Formula & Symmetry & Theory & Result \\
\hline
La$_{2}$MoO$_{6}$ & P$\bar{6}$2m & DFT-r2SCAN & unit cell volume 106.1 Å³; number of formula units Z 1 \\
Sr$_{3}$Zn$_{3}$Bi$_{2}$AsH$_{3}$ & R3 & LDA+U & volume of the unit cell (hexagonal axes) 704.2 Å³; number of formula units Z 3 \\
chalcopyrite MgSiAs$_{2}$ & I$\bar{4}$2d & DFT (LDA) & unit-cell volume (Z = 4) 366.7 Å³ \\
antiperovskite MgNi$_{3}$C & - & DFT-PBEsol & cell volume 53.65 Å³; number of atoms in the cell 5 \\
Ba$_{3}$Y$_{2}$O$_{6}$ & I4/mmm & DFT-r2SCAN & unit-cell volume 411.0 Å³; number of formula units Z 2; volume per atom 18.68 Å³ \\
TaBSe & R$\bar{3}$m & rVV10 & unit cell volume (hexagonal axes) 277.3 Å³; number of atoms in the cell 18 \\
LiSn(PO$_{4}$)(OH) & P$\bar{1}$ & DFT-r2SCAN & unit cell volume 214.7 Å³; number of atoms in the cell 18; volume per atom 11.93 Å³ \\
ZrGa$_{2}$Al & I4/mmm & DFT-r2SCAN & volume of the unit cell 271.5 Å³; number of formula units Z 4 \\
Rb$_{2}$ZrF$_{6}$ & Fm$\bar{3}$m & DFT-HSE06 & cell volume V 726.8 Å³; number of atoms in the cell 36 \\
Li$_{9}$Al$_{13}$Cr$_{6}$O$_{30}$ & P2/m & r²SCAN+U & cell volume 529.0 Å³; number of atoms in the cell 58; volume per atom 9.120 Å³ \\
SrGdBi & I4/mmm & DFT (LDA) & cell volume 385.2 Å³; number of atoms in the cell 12 \\
ZnAl$_{2}$B$_{2}$ON$_{4}$ & P2$_{1}$ & DFT-r2SCAN & unit cell volume 862.4 Å³; number of atoms in the cell 80; volume per atom 10.78 Å³ \\
Cu & Fm-3m & PET-MAD-S 1.6 (machine-learned potential) & cell volume V (4 atoms) 45.85 Å³ \\
YZrP$_{2}$ & R$\bar{3}$m & PET-MAD-S 1.6 (machine-learned potential) & unit cell volume (hexagonal axes, 12 atoms) 247.1 Å³ \\
Ta$_{2}$W$_{5}$ & R$\bar{3}$m & MACE-MPA-0 (machine-learned potential) & unit cell volume (hexagonal axes) 348.8 Å³; number of formula units Z 3 \\
Sr$_{2}$ZrTiO$_{6}$ & P4/mmm & DFT-PBEsol & volume of the conventional unit cell 129.7 Å³; number of formula units Z 1 \\